Computed values

Q: What does DFT-r2SCAN give for neutral H at an interstitial site in Pa₃P₄ (space group I4̄3d, No. 220) (28-atom cell)?
A: The maximum host-atom displacement is 0.121 Å.